{"compound": "CrSnSe3", "space_group": "No. 11", "method": "r2SCAN+rVV10", "unit cell volume (10 atoms) [Å³]": 234.2}